Calculated properties

lutetium aluminum fluoride (LuAlF6) (space group Fm-3m) by HSE06 => a 7.900 Å, volumetric mass density 4.256 g cm⁻³, mean nearest-neighbour (NN) spacing 1.849 Å, average distance from F to the nearest atom 1.807 Å
NiPd2Pt2 intermetallic (space group R-3m) by r²SCAN => average interband ε₂ between 800 and 2500 nm 56
Mg2AlSbN4 (space group I-4), (213) surface by r²SCAN (remark: may be polar) => specific surface energy 2.17 J m⁻²
ZnS(110) (F-43m)/SrZnF4(001) (I41/a), lattice match 2 by r²SCAN+rVV10 with HSE06 band edges => hole barrier from ZnS into SrZnF4 3.92 eV, electron barrier from SrZnF4 into ZnS -0.332 eV
lithium calcium copper nitride (LiCa2CuN2) (space group P42/mnm) by HSE06 => calculated band gap 2.12 eV
YRh2(100) (Fd-3m) deposited on Ca3WO6(010) (P21/c) by r²SCAN+rVV10 (remark: this method failed a lab check: work of separation) => interface separation energy 1.89 J m⁻²
CoCu3Al4 intermetallic (space group P4/mmm), (001) slab, half a layer of Cu termination above Al, Cu, Al and Co by r²SCAN => specific surface energy 1.44 J m⁻²
Ca8Pd2Au3 intermetallic (space group Cmmm) by r²SCAN => product of resistivity and electron mean free path along the least favourable axis 35.6 ×10⁻¹⁶ Ω m²
sodium nickel oxide (Na2Ni3O4) (space group Immm) by MACE-MPA-0 (machine-learned potential) (remark: without LO-TO splitting) => highest Γ-point phonon frequency 424 cm^-1
HgZn2SeTe2 (space group Imm2), -0.5% [010] uniaxial strain by BEEF-vdW (remark: doubtful: the gap is so narrow that the bands may be crossed or inverted) => calculated band gap 0.08 eV
C8H14ClNO (space group P21) by r²SCAN+rVV10 => energy above the ground-state hull 94 meV/atom, cohesive energy of the solid 4.44 eV/atom, volumetric mass density 1.30 g cm⁻³
P-4m2 InGaSb2(100) [zincblende (110)] on I-42d ZnSnSb2(110) by r²SCAN+rVV10 with dielectric-dependent hybrid r²SCAN band edges (remark: not checked against measurements) => hole barrier from InGaSb2 into ZnSnSb2 0.03 eV, electron barrier from ZnSnSb2 into InGaSb2 -0.24 eV